DFT results

Cs₂Hg₂CrBr₄ (I4/mmm) was studied in DFT-HSE06, where its theoretical bandgap equals 2.22 eV.